Computed values

[DFT (r2SCAN)] La0.2Bi1.8Sn2O7 (space group Fd-3m, cubic), random solid solution (remark: The cell didn't keep the structure that is given, since the atoms of one kind of site moved 0.35 Å together, so its values are those of a distorted form): avg. interatomic distance for bonded La–O pairs = 2.56 Å, avg. interatomic distance for bonded Bi–O pairs = 2.59 Å
[DFT (r2SCAN)] Pt1.5Sc1.5In (space group Pm, monoclinic), random solid solution (remark: The cell didn't keep the structure that is given, since its atoms moved up to 3.9 Å from their sites and it was strained by 8%, so its values are those of a distorted form): avg. bond distance d(Pt–Pt) = 4.21 Å, avg. interatomic distance for bonded Pt–Sc pairs = 3.60 Å, avg. interatomic distance for bonded Pt–In pairs = 3.38 Å, avg. bond distance d(Sc–Sc) = 4.40 Å, avg. interatomic distance for bonded Sc–In pairs = 3.41 Å